Computed values

According to BLYP, Hf₂RuRh (space group P4/mmm, #123) has a lowest optical phonon at the zone centre (negative if imaginary) of 74.92 cm⁻¹.